First-principles data

We ran r2SCAN meta-GGA on AlSrB3O7 (space group Cmme, No. 67) (at 600 kelvin) and found that its a-axis lattice thermal conductivity of a single 100 nm grain is 5.3 W m-1 K-1, its single-grain lattice thermal conductivity κ_l (b axis, 100 nm grain) is 5.6 W m-1 K-1 and its lattice thermal conductivity along the c axis within a single 100 nm grain is 4.6 W m-1 K-1.

When GaMnYO5 (space group Pbam, No. 55) (at 600 kelvin) is calculated with r²SCAN+U, the a-axis lattice thermal conductivity of a single 100 nm grain is 3.0 W m-1 K-1, the single-grain lattice thermal conductivity κ_l (b axis, 100 nm grain) is 4.1 W m-1 K-1 and the lattice thermal conductivity along the c axis within a single 100 nm grain is 5.2 W m-1 K-1.